DFT results

crystal  symmetry  method  C46 [GPa]
Zn2Ni4Y2La  #12  r2SCAN  8.9